Computed values

compound  space group  case  method  remark  result
LiAgSiF6  P-31c, no. 163  -  DFT-r2SCAN  -  4d-projected electron count per Ag site in the occupied bands 10; normalized first moment of the occupied Ag 4d projected density of states about the VBM -0.52 eV; 3p-projected electron count per Si site in the occupied bands 0.6; normalized first moment of the occupied Si 3p projected density of states about the VBM -6.71 eV; 2p-projected electron count per F site in the occupied bands 5.7; normalized first moment of the occupied F 2p projected density of states about the VBM -4.58 eV
Sr2SnBiP  P2_1/m, no. 11  -  r2SCAN + SOC  The undoped crystal's own electrons and holes change the coefficient by 10 μV/K or more up to 10¹⁹ per cm³ at 600 K and up to 10²⁰ at 900 K, and the second set's often at heavier doping and lower temperature too. Those values, of which some even have their sign reversed, hang on the gap, and on giving electrons and holes the same relaxation time. r2SCAN usually makes a gap too narrow. HSE06 gives these bands a gap of 0.40 eV  S (undoped, 300 K) -341 μV/K; S (undoped, 600 K) -231 μV/K; S (undoped, 900 K) -186 μV/K
Pt3Zn2Ga  Cmmm, no. 65  -  DFT-r2SCAN  -  ε″ (interband, 3 eV) 12; ε″ (interband, 5 eV) 6.2
Ba3NiGe2O8  P-3m1  -  r2SCAN+U  -  m_e* (DOS) 9.5 mₑ; effective density of states in the conduction band at room temperature 7.3e+20 per cm³; ΔE to next CB (same spin) 0.07 eV; hole eff. mass 5.2 mₑ; density of states effective mass of holes 10 mₑ; effective density of states in the valence band at room temperature 8.2e+20 per cm³
MnC6N2H4Br2  P2_1, no. 4  -  DFT-HSE06  -  calculated E_g 2.72 eV
CaAu2SnSe4  I222, no. 23  -  r2SCAN+rVV10  -  m*_e (∥ layers) 0.34 mₑ; m_e* (DOS) 0.58 mₑ; effective density of states in the conduction band at room temperature 1.1e+19 per cm³; CB1–CB2 separation 1.12 eV; hole eff. mass 0.75 mₑ; intralayer hole effective mass 0.82 mₑ
Ni3Rh3Ir2  C2/m  -  DFT-r2SCAN  -  atomic volume 12.8 Å³/atom
NaHg2GaCl4  P1, no. 1  -  r2SCAN+rVV10 shifted to the HSE06 gap  -  direct absorption edge (α = 1 μm⁻¹) 3.21 eV; calculated optical absorption onset relative to E_g 0.35 eV; direct absorption edge (α = 10 μm⁻¹) 3.49 eV; α_direct at λ = 589 nm 0.00 per μm; ideal PCE at 0.5 μm absorber thickness (direct transitions only) 2.4 %
Nb9Ni4Ge  I4/mcm  -  DFT-r2SCAN  -  shear modulus 97.5 GPa; modulus of elasticity 251 GPa; Poisson's ratio 0.29; ρ 8.73 g/cc; bulk modulus B 198 GPa; universal anisotropy factor A_U 0.11
AgSi2BO6  C2/c  -  DFT-r2SCAN  -  electronic contribution to the dielectric constant 2.81; lattice contribution to the static dielectric constant 3.55; index of refraction (n) 1.68; n_max − n_min 0.044; sub-bandgap reflectance 0.064; optical polarizability 10.6 Å³ per formula unit
C7H12Ag3N3O6S  P-1, no. 2  -  r2SCAN+rVV10  -  elastic constant C24 -6.5 GPa; elastic constant C25 3.8 GPa; elastic constant C26 4.1 GPa; elastic constant C34 -0.9 GPa; elastic constant C35 8.4 GPa; elastic constant C36 1.3 GPa
CrMnAs2  Pmma, no. 51  -  DFT-r2SCAN  -  ρ × λ (worst axis) 23.5 ×10⁻¹⁶ Ω m²; spin polarization of the current 66 %
La2PSe  P4/mmm  -  DFT-PBEsol  -  (ρλ)_avg over directions 19.68 10⁻¹⁶ Ω m²; basal-plane ρλ 19.73 10⁻¹⁶ Ω m²; (ρλ)_c 19.60 10⁻¹⁶ Ω m²; Poisson's ratio (Voigt–Reuss–Hill average) 0.267; v_L (polycrystal) 4.813 km s⁻¹; polycrystalline transverse sound velocity 2.714 km s⁻¹
HfRhSn  F-43m  -  DFT-r2SCAN  -  average Bader charge of Hf 1.72 e; average Bader charge of Rh -1.63 e; average Bader charge of Sn -0.09 e
Zr2TiSi2  P4/mbm, no. 127  -  DFT-r2SCAN  -  elastic constant C11 260 GPa; elastic constant C12 80.5 GPa; elastic constant C13 89.2 GPa; elastic constant C33 224 GPa; elastic constant C44 127 GPa; elastic constant C66 91.4 GPa
Mg2AuAlTe4  I-42m, no. 121  -  PET-OMAD-S (machine-learned potential)  -  frequency of the lowest Γ-point optical mode (negative values denote imaginary frequencies) 23.03 cm⁻¹
Sr8Rh2P  C2/m  -  DFT-r2SCAN  -  E_above_hull 88 meV atom⁻¹; cohesive energy (E_coh) 2.94 eV per atom; ρ 3.55 g/cc
BiIn3Se6 (010)  P2_1/m, no. 11  4.1 Å thick layer  r2SCAN+rVV10  -  surface energy σ 0.34 J/m²
InAl2P3  Cc, no. 9  phosphorus on the aluminum site, Wyckoff 4a (0.0, 0.42, 1), at the chemical potential limit that most favors the defect  r2SCAN with HSE06 band edges  -  formation energy at the VBM for charge state +2 -0.62 eV; formation energy at the VBM for charge state +1 0.62 eV; formation energy at the VBM for charge state 0 2.10 eV; formation energy at the VBM for charge state -1 4.26 eV; formation energy at the VBM for charge state -2 6.83 eV
Rb4Pt2AsP  Amm2, no. 38  -  r2SCAN+rVV10  -  P spin moment magnitude (with SOC) 0.14 μ_B
Mg3ZnO4  Pmm2, no. 25  under biaxial strain of +1.5% in the (001) plane  rigid-ion Morse (force field)  -  E(ε) − E(0) 2.204 meV atom⁻¹; average of the two in-plane principal stresses (tension taken as positive) 2.054 GPa
SrAu2SnSe4  I222, no. 23  -  r2SCAN and r2SCAN+rVV10  -  highest polar LO phonon frequency 242 cm⁻¹
MgRhCuAu (111)  Pmmm, no. 47  MgRhCuAu termination above MgRhCuAu  DFT-r2SCAN  -  electron work function 4.43 eV
YZn2Al2  I4/mmm, no. 139  -  PET-OMat-S (machine-learned potential)  -  frequency of the lowest Γ-point optical mode (negative values denote imaginary frequencies) 100.6 cm⁻¹